DFT results

We ran r2SCAN meta-GGA on Mg2InSbO6 [R3] and found that its largest Pockels coefficient is 2.12 pm/V, its largest n3r is 15.2 pm/V and its largest n3r over the permittivity along the field is 1.27 pm/V.
We ran r2SCAN and r2SCAN+rVV10 on MgCdSn2P4 [I-4] and found that its largest Pockels coefficient is 3.71 pm/V, its largest n3r is 103 pm/V and its largest n3r over the permittivity along the field is 8.79 pm/V.
We ran r2SCAN meta-GGA on metanatrolite (Na2Al2Si3O10) [C2] and found that its largest Pockels coefficient is 0.61 pm/V, its largest n3r is 2.24 pm/V and its largest n3r over the permittivity along the field is 0.25 pm/V.
We ran r2SCAN and r2SCAN+rVV10 on Cd4Te2SeS [I-42m] and found that its largest Pockels coefficient is 4.71 pm/V, its largest n3r is 85.2 pm/V and its largest n3r over the permittivity along the field is 8.28 pm/V.
We ran r2SCAN and r2SCAN+rVV10 on Ca(SCN)2·4H2O [P3221] and found that its largest Pockels coefficient is 0.95 pm/V, its largest n3r is 4.18 pm/V and its largest n3r over the permittivity along the field is 0.86 pm/V.
We ran r2SCAN meta-GGA on Zn7P10 [Fdd2] and found that its largest Pockels coefficient is 0.56 pm/V, its largest n3r is 22.1 pm/V and its largest n3r over the permittivity along the field is 1.24 pm/V.
When chalcopyrite silver gallium sulfide [I-42d] is calculated with r2SCAN meta-GGA, the largest Pockels coefficient is 3.40 pm/V, the largest n3r is 53.2 pm/V and the largest n3r over the permittivity along the field is 5.89 pm/V.
We ran r2SCAN meta-GGA on Sr2Ga2SiO7 [P21] and found that its largest Pockels coefficient is 0.61 pm/V, its largest n3r is 3.17 pm/V and its largest n3r over the permittivity along the field is 0.34 pm/V.
We ran r2SCAN and r2SCAN+rVV10 on MoO3 [Pc] and found that its largest Pockels coefficient is 12.0 pm/V, its largest n3r is 138 pm/V and its largest n3r over the permittivity along the field is 5.72 pm/V.
When ZnGaAlTe3Se [P1] is calculated with r2SCAN and r2SCAN+rVV10, the largest Pockels coefficient is 5.34 pm/V, the largest n3r is 118 pm/V and the largest n3r over the permittivity along the field is 11.3 pm/V.
When Sr5(BO3)3Cl [C2221] is calculated with r2SCAN meta-GGA, the largest Pockels coefficient is 0.26 pm/V, the largest n3r is 1.30 pm/V and the largest n3r over the permittivity along the field is 0.15 pm/V.
When LaVN3 [P1] is calculated with r2SCAN meta-GGA, the largest Pockels coefficient is 9.91 pm/V, the largest n3r is 354 pm/V and the largest n3r over the permittivity along the field is 14.4 pm/V.
We ran r2SCAN meta-GGA on CuAuIn2S4 [Fmm2] and found that its largest Pockels coefficient is 7.35 pm/V, its largest n3r is 145 pm/V and its largest n3r over the permittivity along the field is 12.9 pm/V.
When zinc sulfide [P3m1] is calculated with r2SCAN meta-GGA, the largest Pockels coefficient is 2.04 pm/V, the largest n3r is 25.9 pm/V and the largest n3r over the permittivity along the field is 3.01 pm/V.
We ran r2SCAN meta-GGA on Sr3Sc4O9 [R3] and found that its largest Pockels coefficient is 5.13 pm/V, its largest n3r is 43.1 pm/V and its largest n3r over the permittivity along the field is 0.79 pm/V.
When Ag2CdSiSe4 [I-42m] is calculated with r2SCAN and r2SCAN+rVV10, the largest Pockels coefficient is 2.96 pm/V, the largest n3r is 57.2 pm/V and the largest n3r over the permittivity along the field is 5.93 pm/V.
When Mg4SiS6 [Cc] is calculated with r2SCAN meta-GGA, the largest Pockels coefficient is 0.78 pm/V, the largest n3r is 6.90 pm/V and the largest n3r over the permittivity along the field is 0.83 pm/V.